r²SCAN run on calcium metagermanate perovskite in Pnma, (010) slab, CaO termination above O, from the bulk band edges finished: surface ionization energy = 4.41 eV
r2SCAN+rVV10 run on Cd2Ga2Se5 in P21, (100) surface finished: surface ionization energy = 5.67 eV
GAM run on VNbO₄ in Cmm2, (100) slab, 6.6 Å thick layer finished: surface ionization energy = 4.86 eV
r²SCAN run on BaSrCrO₄ in P2₁/m, (010) slab, 11.5 Å thick layer finished: surface ionization energy = 3.48 eV
HSE06 run on AgHgPS₄ in Pc, (101̄) slab, S termination above 2 S, from the bulk band edges finished: surface ionization energy = 6.91 eV
HSE06 run on MgAlON in Pca2₁, (100) slab, MgAlN termination above O, from the bulk band edges finished: surface ionization energy = 5.97 eV
HSE06 run on RbMnCl₃ (rubidium manganese trichloride) in Pm3̄m, (211) slab, a half-occupied layer of Cl termination above RbMnCl, from the bulk band edges finished: surface ionization energy = 8.17 eV
HSE06 run on ZnGa2VO6 in C2/c, (110) surface, ending in O over O and V, from the bulk band edges finished: surface ionization energy = 7.39 eV
HSE06 run on MgMnGa₂O₆ in R3, (112̄0) slab, O termination above O and O, from the bulk band edges finished: surface ionization energy = 8.25 eV
r2SCAN+rVV10 run on Tl2Se3 in C2/c, (001) surface, ending in Se over Tl, from the bulk band edges finished: surface ionization energy = 4.46 eV
r²SCAN run on SrSbS₂I in P2₁/m, (110) slab, 12.6 Å thick layer finished: surface ionization energy = 6.17 eV
r2SCAN+rVV10 run on monoclinic InSe in C2/m, (001) surface, ending in Se over In, from the bulk band edges finished: surface ionization energy = 5.50 eV
TASK run on RhPoAt in C2/m, free-standing 2D crystal, 1L finished: surface ionization energy = 4.66 eV
r²SCAN run on CaZnGe in P63/mmc, (11-20) surface, 4.2 Å film finished: surface ionization energy = 3.28 eV
r2SCAN+D3(BJ) run on LiBi₃O₄At₂ in Amm2, (110) slab, 7.9 Å thick layer finished: surface ionization energy = 4.45 eV
r²SCAN run on Pd₆HfO₈ in Fm3̄m, (110) slab finished: surface ionization energy = 5.08 eV
r2SCAN+rVV10 run on La₂ReO₅ in I4/m, (211) slab finished: surface ionization energy = 4.80 eV
r²SCAN run on Ga₆Se₅S, free-standing 2D crystal (remark: doubtful) finished: ionization energy = 6.12 eV
r²SCAN run on tetragonal silver gallium sulfide, (102) slab, S termination above Ag₂Ga₂S₂, from the bulk band edges finished: surface ionization energy = 6.06 eV
HSE06 run on PbSnSe2, neutral Se-on-Pb antisite in a sheet, 36-atom cell (remark: doubtful) finished: ionization energy = 6.08 eV
r²SCAN run on ZnAlNO in Pca2₁, (100) slab, 13.7 Å thick layer finished: surface ionization energy = 5.65 eV
r2SCAN+rVV10 run on MgAl₂SnAs₄ in I4̄2m, (102) slab finished: surface ionization energy = 5.43 eV
r2SCAN+rVV10 run on Cu₂Ga₂Te₃Se in C2, (111̄) slab, CuTe termination above GaTe, from the bulk band edges finished: surface ionization energy = 4.80 eV
r2SCAN+rVV10 run on Mg4TeSe2S in P-4m2, (114) surface finished: surface ionization energy = 6.01 eV
HSE06 run on C₁₄H₁₆N₂O₈Zn in P1̄, (010) slab, O termination above 2 H, a half-occupied layer of H, O and CH, from the bulk band edges finished: surface ionization energy = 7.19 eV
HSE06 run on chalcopyrite cadmium germanium phosphide, (101) slab, a half-occupied layer of P termination above Cd, from the bulk band edges finished: surface ionization energy = 5.05 eV
HSE06 run on MgHg₂Se₃ in Imm2, (132) slab, MgHg₂Se₃ termination above MgHg₂Se₃, from the bulk band edges finished: surface ionization energy = 6.04 eV
r²SCAN run on CsWReSiN₆ in I4₁/a, (100) slab finished: surface ionization energy = 5.70 eV
SG4 run on HgZn2S2Te in Imm2, (100) surface, 8.0 Å film finished: surface ionization energy = 5.38 eV
HSE06 run on monoclinic Sr₂CaWO₆, (101̄) slab, O termination above O and O, from the bulk band edges finished: surface ionization energy = 7.13 eV
r2SCAN+D3(BJ) run on CaSn₂O₃ in Pnma, free-standing 2D crystal, 2-layer slab finished: surface ionization energy = 5.05 eV
HSE06 run on Fe₂(SO₄)₃ (ferric sulfate) in R3̄, (0001) slab, Fe termination above 3 O, from the bulk band edges finished: surface ionization energy = 10.32 eV